| Formula | Symmetry | Method | Remark | Relative energy vs. the P-62m polymorph [meV/atom] |
|---|---|---|---|---|
| intermetallic Ca2In | Cmc2_1 | hybrid DFT (HSE06) | doubtful: it includes the strain energy of another functional's geometry | 111.7 |